| Compound | Symmetry | Case | Method | Result |
|---|---|---|---|---|
| Fr4KBr5 | I4/m | - | r²SCAN+rVV10 | electron density of states mass 0.34 m_e; effective density of conduction states at 300 K 5e+18 per cm³; distance to the next conduction band 1.39 eV; hole mass 4.3 m_e; hole density of states mass 11 m_e; effective density of valence states at 300 K 9e+20 per cm³ |
| AgMg2F5 | Cmcm | at 300 K | r²SCAN | cubic forces at classical thermal displacements percent of harmonic 21; four phonon percent of heat carrying phonons scattering 15; tunnelling percent of conductivity 18 |